Computed values

Task: estimate the DFT (r2SCAN) result for Rh₅AuC₄ [#2].
Answer: calculated band gap 0.00 eV

Q: What does DFT (r2SCAN) give for Tb₂InGe₂ [#127] (remark: 4f moments left out)?
A: The magnetic moment is 0.00 μB per atom.

Q: What does anisotropic Eliashberg theory in PBEsol give for ScTi₂Al₅ [#139]?
A: The superconducting temperature by anisotropic Eliashberg theory is 0.0 K.

Q: What does DFT (r2SCAN) give for InAlSb₂ [#160] (-1% equibiaxial strain in (0001))?
A: The strain normal to the (0001) plane is 0.546 %.

Q: What does r2SCAN+U give for MgTi₃O₄ [#162]?
A: The calculated least direct gap is 0.89 eV.

Q: What does DFT-PBEsol give for the (010) Ca₆AgGa₅ surface [#65] (7.7 Å thin film) (remark: doubtful)?
A: The density of states within about 0.2 eV of the Fermi level is 0.787 states/eV per atom.

Q: What does r2SCAN with HSE06 band edges give for Sn substituting for Sb (Sn_Sb) in marcasite-type ruthenium diantimonide (under the most favorable growth conditions for the defect) (remark: further charges may be stable)?
A: The formation energy with Fermi level at valence band top (charge +1) is 0.56 eV and the formation energy with Fermi level at valence band top (charge -1) is 0.75 eV.

Task: estimate the DFT (r2SCAN) result for Mn₁₂Ge₅ [#155] (remark: the magnetic order is undecided).
Answer: largest atomic moment 3.72 μB, magnetisation 0.65 T, size of the spin polarisation at Fermi level 19 % and lead of parallel spins over the best other order -80.3 meV per magnetic atom

Q: What does RPA@PBEsol give for CrV₂NbN₄ [#160] (remark: doubtful: it includes the strain energy of another functional's geometry)?
A: The formation energy is -0.85 eV per atom.

Task: estimate the DFT (r2SCAN) result for SrTa₂O₆ (strontium metatantalate) [#162].
Answer: mean electronic relative permittivity 3.766, long-wavelength refractive index (mean over directions) 1.941 and birefringence (extraordinary less ordinary index) -0.300

Q: What does r2SCAN+U give for RbMnHP3O10 [C2/c]?
A: The magnetisation is 0.21 T.

Task: estimate the HSE12s result for WSi3C4 [Amm2] (-1.5% biaxial strain in the (001) plane).
Answer: calculated band gap 0.00 eV

Q: What does r2SCAN with HSE06 band edges give for Cl on O's site in SiP2O7 [P63/m] (site 12i at 0.06 0.33 0.09)?
A: The transition level above valence band (+1/-1) is 4.80 eV and the transition level below conduction band (+1/-1) is 3.38 eV.

Task: estimate the r2SCAN+rVV10 result for the Os(101̄0)/single-layer PdSe₂ contact (remark: the sheet didn't stay whole).
Answer: unrelaxed work of separation 5.170 J/m², spacing 1.706 Å, work function of the contact 5.110 eV and change of vacuum level on adding the sheet 0.181 eV

Task: estimate the DFT (r2SCAN) result for Ti₃TaAl₂C₂ [#156].
Answer: states at the Fermi level 0.34 per eV per atom

Q: What does r2SCAN+rVV10 give for MgCO₃·5H₂O [#2]?
A: The formation energy is -1.35 eV per atom.

Task: estimate the hybrid DFT (HSE06) result for interstitial Ni in 2H-MoS2 [P63/mmc] (remark: further charges may be stable).
Answer: transition level above valence band (+1/0) 0.49 eV and transition level below conduction band (+1/0) 0.97 eV

Task: estimate the DFT (r2SCAN) result for the (310) Hf₅Te₄ surface [#87] (outermost layer Te (out of HfTe), subsurface Hf, Te, Hf (out of HfTe) and Hf).
Answer: surface energy 0.75 J/m²

Task: estimate the hybrid DFT (HSE06) result for EuGaF6 [Fm-3m].
Answer: calculated least direct gap 5.17 eV

Task: estimate the DFT (LDA) result for WO₃ (tungsten(VI) oxide) [#129] (+4.5% shear deformation between [100] and [001]).
Answer: energy relative to the unstrained cell 5.419 meV/atom and shear stress 2.846 GPa

Task: estimate the DFT (r2SCAN) result for Cs₂AgF₈ [#12].
Answer: mean Bader charge (Cs) 0.95 e, mean Bader charge (Ag) 1.94 e and mean Bader charge (F) -0.48 e

Q: What does DFT (r2SCAN) give for Rb2BaP2O6 [C2/m]?
A: The electron mass (normal to the bc plane) is 0.53 m_e, the electron mass (along b) is 0.65 m_e and the electron mass (along c) is 1.2 m_e.

Task: estimate the N12 result for Ga substituting for Hg (site 2 of 2) in Hg2GeSe4 [I-4] (1 in 10) (remark: doubtful: it includes the strain energy of another functional's geometry).
Answer: substitution energy -0.28 eV

Q: What does HSE06 + spin-orbit coupling give for holes in the valence band of AgBiO₂ [#11]?
A: The Seebeck coefficient at 300 K (doping 1e+18 per cm³) is 640 μV/K, the Seebeck coefficient at 300 K (doping 1e+19 per cm³) is 443 μV/K, the Seebeck coefficient at 300 K (doping 1e+20 per cm³) is 255 μV/K and the Seebeck coefficient at 300 K (doping 1e+21 per cm³) is 110 μV/K.

Task: estimate the r2SCAN+rVV10 result for CaIn2As2 [P63/mmc].
Answer: mean Bader basin volume (Ca) 14.2 Å³, mean Bader basin volume (In) 26.0 Å³ and mean Bader basin volume (As) 33.0 Å³

Task: estimate the revPBE+D3 result for CrF₂ (chromium difluoride) [#14] (remark: D3 may have made this false).
Answer: spin moment of Cr 3.02 μB
In the lab, it shows an ordered moment of 3.96 μB (distorted rutile, for Cr).

Q: What does hybrid DFT (HSE06) give for a Cu vacancy (V_Cu) in CuAl₃P₂Se₂ [#115]?
A: The transition level above valence band (0/-1) is 0.18 eV and the transition level below conduction band (0/-1) is 1.73 eV.

Task: estimate the DFT (r2SCAN) result for NaPbYF₆ [#102].
Answer: electron density of states mass 4.0 m_e, effective density of conduction states at 300 K 2e+20 per cm³, distance to the next conduction band 0.00 eV, hole mass 3.3 m_e, hole density of states mass 12 m_e and effective density of valence states at 300 K 1e+21 per cm³

Task: estimate the DFT (r2SCAN) result for LaScPt2Si2 [P-3m1].
Answer: electrons per atom (filled shells, Pt 5d) 8.9, band centre from the Fermi level (filled shells, Pt 5d) -3.97 eV, electrons per atom (filled shells, Si 3p) 3.0 and band centre from the Fermi level (filled shells, Si 3p) -3.29 eV

Task: estimate the DFT (r2SCAN) result for Na₃Hg₂F₈ [#12].
Answer: magnetic moment 0.08 μB per atom

Task: estimate the r2SCAN+rVV10 result for CdBiSb [#12].
Answer: states at the Fermi level per eV per atom of its element (Cd 4d) 0.007, states at the Fermi level per eV per atom of its element (Bi 6s) 0.022, states at the Fermi level per eV per atom of its element (Bi 6p) 0.50, states at the Fermi level per eV per atom of its element (Sb 5s) 0.042 and states at the Fermi level per eV per atom of its element (Sb 5p) 0.39

Task: estimate the DFT (r2SCAN) result for AgIrF₅ [#15].
Answer: field gradient Vzz (Ag) -4.51 ×10²¹ V/m² and field gradient's asymmetry (Ag) 0.40